We ran DFT-HSE06 on a C interstitial next to P at a substitutional site (C$_{i}$–P$_{C}$) in cubic diamond (carbon) and found that its total spin moment for q = +2 is 1 μ_B.
When ZnGa3Al2 [P-1] is calculated with DFT-r2SCAN, the elastic stiffness constant C$_{44}$ is 10.0 GPa, the elastic stiffness constant C$_{55}$ is 6.4 GPa, the elastic stiffness constant C$_{66}$ is 34.3 GPa, the elastic stiffness constant C$_{14}$ is 4.8 GPa, the elastic stiffness constant C$_{15}$ is -0.1 GPa and the elastic stiffness constant C$_{16}$ is 0.6 GPa.
When Bi$_{3}$SeS$_{3}$ [#11] is calculated with HSE06+SOC, the thermopower S (undoped, best-conducting direction, 300 K) is -1 uV/K, the thermopower S (undoped, best-conducting direction, 600 K) is -2 uV/K, the thermopower S (undoped, best-conducting direction, 900 K) is -6 uV/K, the zero-doping Seebeck coefficient at 300 K in the second most conductive principal direction is -2 uV/K, the zero-doping Seebeck coefficient at 600 K in the second most conductive principal direction is -6 uV/K and the zero-doping Seebeck coefficient at 900 K in the second most conductive principal direction is -10 uV/K.
When Sr$_{2}$CrNbO$_{6}$ [#12] is calculated with r2SCAN+U, the formation energy from the elements is -3.14 eV atom⁻¹.